First-principles data

Task: estimate the r2SCAN result for C7H7BF3KO (Pca21).
Answer: Eg (r2SCAN, no SOC) 4.18 eV

Task: estimate the r2SCAN result for CsMgSbS₃ (P2₁/m, monoclinic).
Answer: Eg (r2SCAN, no SOC) 1.91 eV